DFT results

cubic perovskite SrTaO3 (Pm-3m), interstitial silicon atom (Si_i)
functional: r²SCAN
Si–host binding energy for a single guest atom: -3.10 eV
ΔV_rel(Si_i): 4.0 Å^3
change in total magnetic moment of the cell on adding one Si atom: 0.00 Bohr magnetons